First-principles data

| Formula | Space group | Method | Unit-cell volume [Å³] | Number of formula units Z | Volume per atom [Å³] |
|---|---|---|---|---|---|
| Pt9 Sn1 Ti2 | P4/mmm | r²SCAN | 185.9 | 1 | 15.49 |